First-principles data

Sc₃S₄ (C2/m), ε_biax = -1.5% in the (010) plane / PET-OMat-S (machine-learned potential) / volume 20 Å³ per atom
ZnMnLa₂N (P4/mmm) / DFT (r2SCAN) / colour CIELAB (L*) 78 / colour CIELAB (a*) 0.00 / colour CIELAB (b*) 5 / colour CIELAB (C*) 5
B₂PSb (R3m) / DFT (PBEsol) / lowest optical phonon at the zone centre (negative if imaginary) 145.7 cm⁻¹ / mean lattice thermal conductivity at 300 K 153.9 W/(m K) / lattice thermal conductivity along the c axis at 300 K 124.7 W/(m K) / mean lattice thermal conductivity at 300 K with a single isotope of each element 190.6 W/(m K)
MoTaRa₂O₆ (Fm-3m) / DFT (r2SCAN) / Curie Weiss temperature -528 K
Y4NiPt3 (Pmm2) / DFT (r2SCAN) / permittivity at 633 nm (ε1) -1.2 / permittivity at 633 nm (ε2) 14
La2MgCo5B2 (P4/mbm) / DFT (r2SCAN) / states at the Fermi level per eV per atom of its element (La 5d) 0.21 / states at the Fermi level per eV per atom of its element (La 4f) 0.037 / states at the Fermi level per eV per atom of its element (Co 3d) 0.31 / states at the Fermi level per eV per atom of its element (B 2p) 0.15
WTa₇ (Cmmm) / DFT (PBEsol) / volume 17 Å³ per atom
InGa2Al3Sb6 (Pmm2) / DFT (r2SCAN) / lowest optical phonon at the zone centre (negative if imaginary) 41.60 cm⁻¹ / mean lattice thermal conductivity at 300 K 18.99 W/(m K) / mean lattice thermal conductivity at 300 K with a single isotope of each element 19.24 W/(m K)